{"compound": "V-Mn-Ru compound V3Mn2Ru", "space_group": "P4/mmm, no. 123", "method": "r2SCAN+rVV10", "unit cell volume [Å³]": 79.20, "number of atoms in the cell": 6, "volume per atom [Å³]": 13.20}
{"compound": "La3TaN4", "space_group": "C2/m", "method": "GGA-PBEsol", "cell volume V [Å³]": 243.4, "number of formula units Z": 2, "volume per atom [Å³]": 15.21}
{"compound": "Co-Pd compound CoPd", "space_group": "R-3m, no. 166", "method": "GGA-PBEsol", "conventional cell volume (hexagonal axes) [Å³]": 76.84, "number of formula units Z": 3}
{"compound": "MgY3Si2 (magnesium yttrium silicide)", "space_group": "P4/mmm, no. 123", "method": "r2SCAN+D3(BJ)-ATM", "unit cell volume (Z = 1) [Å³]": 139.5, "volume per atom [Å³]": 23.25}
{"compound": "Al3P2As", "space_group": "Imm2, no. 44", "method": "PET-MAD-S 1.6 (machine-learned potential)", "unit cell volume (12 atoms) [Å³]": 255.5}
{"compound": "Ti6NbN7 (titanium niobium nitride)", "space_group": "R-3m, no. 166", "method": "PET-MAD-S 1.6 (machine-learned potential)", "cell volume (hexagonal axes) [Å³]": 407.7, "number of atoms in the cell": 42}
{"compound": "Ga5AlN6", "space_group": "C222", "method": "r²SCAN", "cell volume V [Å³]": 269.1, "number of formula units Z": 2, "volume per atom [Å³]": 11.21}
{"compound": "Cu2CoTi3(PO4)6", "space_group": "P1, no. 1", "method": "r2SCAN+U", "unit cell volume (36 atoms) [Å³]": 433.8, "volume per atom [Å³]": 12.05}